orthorhombic ZrTi2Zn2Sn2 (Fmmm, no. 69) by DFT (LDA) => unit cell volume (28 atoms) 487.9 Å³
hexagonal RbCl (P6_3/mmc, no. 194) by r2SCAN+rVV10 => unit-cell volume 140.1 Å³, number of formula units Z 2
rhombohedral Ca2MgAl3 (R-3m, no. 166) by hybrid DFT (HSE06) => volume of the conventional unit cell (hexagonal axes) 412.3 Å³, number of formula units Z 3
rhombohedral Zr3SbS8 (R-3m, no. 166) by r2SCAN+rVV10 => unit-cell volume (hexagonal axes) 849.6 Å³, number of atoms in the cell 36, volume per atom 23.60 Å³
MnFe2V2O8 (Cmce) by PBE+U => unit cell volume 632.8 Å³, number of formula units Z 4, volume per atom 12.17 Å³
cubic PtAg4 (Im-3m, no. 229) by DFT (r2SCAN) => volume of the conventional unit cell (Z = 2) 221.9 Å³
Nb5Ag (Cmmm) by hybrid DFT (HSE06) => unit cell volume (12 atoms) 213.1 Å³, volume per atom 17.76 Å³
tetragonal CaNiO3 (I4/mcm, no. 140) by DFT (PBEsol) (remark: doubtful) => unit cell volume 200.1 Å³, number of atoms in the cell 20
orthorhombic NiAl (Pmmn, no. 59) by DFT (PBEsol) => unit-cell volume 48.58 Å³, number of formula units Z 2
ZrTiSi2 (P21/m) by DFT (r2SCAN) => conventional cell volume (8 atoms) 130.3 Å³
rhombohedral FrK2Ag3Bi2 (R-3m, no. 166) by r2SCAN+rVV10 => cell volume V (hexagonal axes) 799.9 Å³, number of formula units Z 3
tetragonal Ti2Fe4SnC (P4/mmm, no. 123) by PET-MAD-S 1.6 (machine-learned potential) => unit cell volume 93.35 Å³, number of formula units Z 1, volume per atom 11.67 Å³
NaAuI2 (P63/mmc) by DFT (PBEsol) => cell volume V 335.7 Å³, number of atoms in the cell 8, volume per atom 41.96 Å³
6H-CdI2 (P3m1) by DFT (LDA) => unit-cell volume (Z = 3) 307.7 Å³
rhombohedral Al3C (R-3m, no. 166) by DFT (r2SCAN) => cell volume (hexagonal axes) 160.0 Å³, number of formula units Z 3, volume per atom 13.34 Å³
orthorhombic Pt2CoPdNi4Si4 (Fmm2, no. 42) by PET-OMAD-S (machine-learned potential) => cell volume (Z = 4) 580.0 Å³